First-principles data

| Formula | Space group | System | Method | Seebeck coefficient at 900 K (doping 1e+18 per cm³) [μV/K] | Seebeck coefficient at 900 K (doping 1e+19 per cm³) [μV/K] | Seebeck coefficient at 900 K (doping 1e+20 per cm³) [μV/K] | Seebeck coefficient at 900 K (doping 1e+21 per cm³) [μV/K] |
|---|---|---|---|---|---|---|---|
| rhombohedral Mg2ScNbO6 | R3 | n-type carriers | HSE06+SOC | -879 | -681 | -483 | -285 |